First-principles data

CuZn3 (Pnma, no. 62) by a learned potential, quasi-harmonic to first order, on a structure that the potential relaxed and DFT didn't -> mean linear thermal expansion at 300 K by a learned potential 21.4 10⁻⁶/K, mean Grüneisen parameter at 300 K by a learned potential 2.12, thermal pressure coefficient at 300 K by a learned potential 6.19 MPa/K, thermal expansion along a at 300 K by a learned potential 23.7 10⁻⁶/K, thermal expansion along b at 300 K by a learned potential 18.3 10⁻⁶/K, thermal expansion along c at 300 K by a learned potential 22.2 10⁻⁶/K
(NO2)PF6 (Cmmm, no. 65) by BSE on r²SCAN -> linear dichroism of the N K edge 23.033 Mb, depth of the N K edge's first peak under the conduction band by the Bethe-Salpeter equation 9.5 eV
TaGeC2 (R3m) by optB88-vdW (remark: doubtful: it includes the strain energy of another functional's geometry) -> energy of formation 0.31 eV/atom
B3N2P (I-4m2, no. 119) by PET-OMAD-S (machine-learned potential) (remark: without LO-TO splitting) -> top optical phonon 1013 cm-1